First-principles data

Compound	Space group	Functional	Incompressibility [GPa]
In4NSb2As	Pmm2	DFT-PBEsol	55